Within phonons alone in r2SCAN, at 300 K, Cu4Pd4Ba5 [Immm] is found to have a r2SCAN electron mean free path at room temperature, including any spin-orbit correction of 11.8 nm and a phonon-limited electrical resistivity at room temperature of 29.41 μΩ·cm.